DFT results

PET-OMAD-S (machine-learned potential) gives TaCu2Ga [Fm-3m] a frequency of the lowest Γ-point optical mode (negative values denote imaginary frequencies) of 149.5 cm-1. PET-OMAD-S (machine-learned potential) gives Ca2N [R-3m] (-0.75% biaxial strain in the (0001) plane) a frequency of the lowest Γ-point optical mode (negative values denote imaginary frequencies) of 179.7 cm-1. PET-OMat-S (machine-learned potential) predicts that tetragonal PdPtGe [I-4m2, #119] has a frequency of the lowest Γ-point optical mode (negative values denote imaginary frequencies) of 113.5 cm-1. DFT-PBEsol gives hcp Zn (under an applied pressure of 12 GPa) a frequency of the lowest Γ-point optical mode (negative values denote imaginary frequencies) of 90.65 cm-1.